(101) Na2Mg2NiH6 surface [Pnma], terminated by Na over 2 H (out of NaH2), Na, Na (out of NaH2) and NaH3 by r²SCAN => E_surf 0.5 J/m2
(111) elpasolite Cs2LiLuCl6 surface, terminated by half a layer of Li over CsCl3 by r2SCAN+rVV10 => E_surf 0.3 J/m2
(100) CaWO4 surface [I41/amd], thickness t = 7.4 Å by GGA-PBEsol => E_surf 0.4 J/m2
(111) rock salt LaTe surface, terminated by half a layer of La over Te by r2SCAN+rVV10 => E_surf 1.2 J/m2
(210) Mo2GaB2 surface [P4/mbm] by r²SCAN => E_surf 2.0 J/m2
Sr2Mg3H10 [C2/m], (10-1) surface by r²SCAN => E_surf 0.6 J/m2
(011) Y4MgAg3 surface [Pmmm] by r²SCAN => E_surf 1.2 J/m2
AgZn2AlSe4 [I-42m], (001) surface by r²SCAN => E_surf 0.5 J/m2
(201) La2Ni2In surface [P4/mbm], spin-paired calculation by r²SCAN => E_surf 0.9 J/m2
(010) MgPb2SSe2 surface [Imm2], thickness t = 11.8 Å by r²SCAN => E_surf 0.2 J/m2
wurtzite ZnSe [P63mc], (10-10) surface, ending in ZnSe over ZnSe by r²SCAN => E_surf 0.4 J/m2 [observed: ZnSe (F-43m): surface energy = 0.6 J/m² ((110) face, fracture energy, fracture experiments)]
(021) ScGe2 surface [Cmcm] by GGA-PBEsol => E_surf 1.3 J/m2
(001) Mg2Si surface [Pnma], thickness t = 16.0 Å by GGA-PBEsol => E_surf 0.9 J/m2
(11-21) Mg2Sn surface [P-62m] by r²SCAN => E_surf 0.6 J/m2
(001) Cu2HgSiTe3S surface [Cm] by r2SCAN+rVV10 => E_surf 0.4 J/m2
Ag2CdGeTe2Se2 [C2], (11-1) surface by r²SCAN (remark: may be polar) => E_surf 0.3 J/m2
(102) Ba2MgHgP2F2 surface [P-4m2] by r2SCAN+rVV10 => E_surf 0.7 J/m2
(001) Cu7Be6 surface [P4/m] by r²SCAN => E_surf 2.0 J/m2
(01-15) CsScSe2 surface [R3m] by r²SCAN => E_surf 0.3 J/m2
La2ScAlO6 [I4/m], (121) surface by r²SCAN => E_surf 1.6 J/m2
TiNiAl6 [C2/m], (010) surface, 3.9 Å film by GGA-PBEsol => E_surf 1.5 J/m2
(01-16) NaGa3SnP4 surface [P3m1] by r²SCAN (remark: may be polar) => E_surf 0.8 J/m2
SrAgP [P63/mmc], (10-11) surface, ending in half a plane of Sr over Ag by r²SCAN => E_surf 0.8 J/m2
FeCoNi2 [I4/mmm], (112) surface by r²SCAN => E_surf 2.4 J/m2